DFT results

formula, symmetry, theory, result
Al2CoCuIr2V2, "P-4m2, No. 115", r²SCAN, Fermi-level density of states g(EF) in the presence of SOC 0.28 per eV per atom; atomization energy per atom with SOC 5.30 eV per atom
SbTe7Y4, "P-4m2, No. 115", r2SCAN+rVV10, Fermi-level density of states g(EF) in the presence of SOC 0.14 per eV per atom
KOsP, P4/nmm, r2SCAN+rVV10, Fermi-level density of states g(EF) in the presence of SOC 0.42 per eV per atom; atomization energy per atom with SOC 4.63 eV per atom
La6AuTe5 (lanthanum gold telluride), "C2/m, No. 12", r2SCAN+rVV10, Fermi-level density of states g(EF) in the presence of SOC 0.44 per eV per atom
CePaN2 (cerium protactinium nitride), "R-3m, No. 166", r²SCAN, Fermi-level density of states g(EF) in the presence of SOC 0.62 per eV per atom
YPt2Si2 (yttrium platinum silicide), "Fmmm, No. 69", r²SCAN, Fermi-level density of states g(EF) in the presence of SOC 0.37 per eV per atom; atomization energy per atom with SOC 5.82 eV per atom
Ba2Pt6ZnGe, C2/m, r²SCAN, Fermi-level density of states g(EF) in the presence of SOC 0.25 per eV per atom
PtTiSe4 (platinum titanium selenide), "P2/m, No. 10", r2SCAN+rVV10, Fermi-level density of states g(EF) in the presence of SOC 0.04 per eV per atom
Sr2InTeS5, Cmc21, r2SCAN+rVV10, Fermi-level density of states g(EF) in the presence of SOC 0.05 per eV per atom
Sr3GaSn3, C2/m, r²SCAN, Fermi-level density of states g(EF) in the presence of SOC 0.27 per eV per atom
Ti2Ta3Al3 intermetallic, "Pmmm, No. 47", r²SCAN, Fermi-level density of states g(EF) in the presence of SOC 0.74 per eV per atom; atomization energy per atom with SOC 5.60 eV per atom
BiSc6S3, P21/m, r²SCAN, Fermi-level density of states g(EF) in the presence of SOC 0.54 per eV per atom
Y2MnIr3Si4 (yttrium manganese iridium silicide), "P-4m2, No. 115", r²SCAN, Fermi-level density of states g(EF) in the presence of SOC 0.52 per eV per atom; atomization energy per atom with SOC 5.92 eV per atom
WAl5, R-3c, r²SCAN, Fermi-level density of states g(EF) in the presence of SOC 0.23 per eV per atom; atomization energy per atom with SOC 4.42 eV per atom
BaEuAu2As2 (barium europium gold arsenide), "P-3m1, No. 164", r2SCAN+rVV10, Fermi-level density of states g(EF) in the presence of SOC 0.14 per eV per atom
NbTe5 (niobium telluride), "Cmcm, No. 63", r2SCAN+rVV10, Fermi-level density of states g(EF) in the presence of SOC 0.42 per eV per atom
InSn2Bi intermetallic, "I4/mmm, No. 139", r2SCAN+rVV10, Fermi-level density of states g(EF) in the presence of SOC 0.52 per eV per atom
La2Pa2Te7 (lanthanum protactinium telluride), "Imm2, No. 44", r2SCAN+rVV10, Fermi-level density of states g(EF) in the presence of SOC 0.24 per eV per atom
LaPtAs (lanthanum platinum arsenide), "P6_3/mmc, No. 194", r²SCAN, Fermi-level density of states g(EF) in the presence of SOC 0.20 per eV per atom
Ni3Ir intermetallic, "C2/m, No. 12", r²SCAN, Fermi-level density of states g(EF) in the presence of SOC 1.02 per eV per atom; atomization energy per atom with SOC 5.02 eV per atom
Ti2FeIr9 intermetallic, "P4/mmm, No. 123", r²SCAN, Fermi-level density of states g(EF) in the presence of SOC 0.77 per eV per atom; atomization energy per atom with SOC 6.50 eV per atom
RbCuPaTe4, P21/m, r2SCAN+rVV10, Fermi-level density of states g(EF) in the presence of SOC 0.25 per eV per atom
Ti2PtN (titanium platinum nitride), "Cmcm, No. 63", r²SCAN, Fermi-level density of states g(EF) in the presence of SOC 0.43 per eV per atom; atomization energy per atom with SOC 6.26 eV per atom
La3Ir4Si4 (lanthanum iridium silicide), "Immm, No. 71", r²SCAN, Fermi-level density of states g(EF) in the presence of SOC 0.48 per eV per atom; atomization energy per atom with SOC 6.14 eV per atom
Ca2Pt4InSn3 intermetallic, "P-4m2, No. 115", r²SCAN, Fermi-level density of states g(EF) in the presence of SOC 0.47 per eV per atom
Ca5Pd4Au intermetallic, "P4/mmm, No. 123", r²SCAN, Fermi-level density of states g(EF) in the presence of SOC 0.34 per eV per atom
La2Rh3Au intermetallic, "R-3m, No. 166", r²SCAN, Fermi-level density of states g(EF) in the presence of SOC 0.63 per eV per atom
NiIrS4 (nickel iridium sulfide), "P2_1/c, No. 14", r²SCAN, Fermi-level density of states g(EF) in the presence of SOC 0.16 per eV per atom; atomization energy per atom with SOC 4.18 eV per atom
IrZnIn4 intermetallic, "I4/mcm, No. 140", r²SCAN, Fermi-level density of states g(EF) in the presence of SOC 0.42 per eV per atom
Y5Au2, C2/c, r²SCAN, Fermi-level density of states g(EF) in the presence of SOC 0.87 per eV per atom
La2Pt4AgAs3 (lanthanum platinum silver arsenide), "P-4m2, No. 115", r²SCAN, Fermi-level density of states g(EF) in the presence of SOC 0.44 per eV per atom
Ta14NbIr intermetallic, "Cmmm, No. 65", r²SCAN, Fermi-level density of states g(EF) in the presence of SOC 1.01 per eV per atom; atomization energy per atom with SOC 7.50 eV per atom